{"compound": "1T-TiSe2", "space_group": "P-3m1", "method": "r2SCAN+D3(BJ)", "cell volume (Z = 1) [Å³]": 65.31, "volume per atom [Å³]": 21.77}
{"compound": "purple plague (Al2Au)", "space_group": "Fm-3m, cubic", "method": "LDA", "cell volume (Z = 4) [Å³]": 211.3}
{"compound": "Ga3O2", "space_group": "P-3m1", "method": "r2SCAN", "cell volume (5 atoms) [Å³]": 65.90}
{"compound": "PtFeTi2Sb2", "space_group": "I-42d, tetragonal", "method": "HSE06", "cell volume [Å³]": 430.0, "number of formula units Z": 4}
{"compound": "AlAgTi", "space_group": "P6_3/mmc, hexagonal", "method": "r2SCAN", "cell volume (Z = 2) [Å³]": 98.90}
{"compound": "OsAg3Br2Cl6", "space_group": "C2/m, monoclinic", "method": "r2SCAN+rVV10", "cell volume [Å³]": 575.8, "number of formula units Z": 2}
{"compound": "NbSnK2O6", "space_group": "Fm-3m, cubic", "method": "r2SCAN", "cell volume (Z = 4) [Å³]": 529.4}
{"compound": "AlPdZrLi", "space_group": "P-43m, cubic", "method": "PBEsol", "cell volume (Z = 4) [Å³]": 253.6}
{"compound": "VSrP2", "space_group": "Cmce, orthorhombic", "method": "r2SCAN", "cell volume [Å³]": 754.7, "number of atoms in the cell": 32, "volume per atom [Å³]": 23.58}
{"compound": "MnO5S", "space_group": "C2/c, monoclinic", "method": "r2SCAN+rVV10", "cell volume (Z = 4) [Å³]": 304.1, "volume per atom [Å³]": 10.86}
{"compound": "Pb2(VO)3(SeO3)5", "space_group": "Pnma", "method": "LDA", "cell volume (Z = 4) [Å³]": 1514}
{"compound": "MoW3O12", "space_group": "I4mm, tetragonal", "method": "MACE-MPA-0 (machine-learned potential)", "cell volume [Å³]": 463.9, "number of formula units Z": 2, "volume per atom [Å³]": 14.50}